Simulation summary

Formula, Space group, Theory, E_CB2 − E_CB1 [eV], Hole effective mass [m_0], Hole density-of-states effective mass [m_0], VB effective density of states at 300 K [per cm³], Energy separation ΔE to the next valence band [eV]
CsLaP4O12, "P2_1, monoclinic", DFT (r2SCAN), 0.00, 23, 23, 2.8e+21, 0.00